germanium monophosphide (P3̄m1, #164), 2D sheet, layer count 3
functional: MACE-MPA-0+D3(BJ) (machine-learned potential)
cleavage energy: 0.6 J/m²

S3 Se1 Sn1 Ti1 (Pm, #6), 2D sheet, 1 ML
functional: HSE06+D3
cleavage energy: 0.2 J/m²

Nb2 Ni1 S6 (C2/m, #12), 2D sheet, layer count 2
functional: DFT-LDA
cleavage energy: 0.3 J/m²

Mo3 Nb2 Se10 (Cm, #8), 2D sheet, 1 ML
functional: rVV10
cleavage energy: 0.5 J/m²

Ac1 Br1 F1 I1 (R3m, #160), 2D sheet, layer count 2
functional: r2SCAN+D3(BJ)
cleavage energy: 0.2 J/m²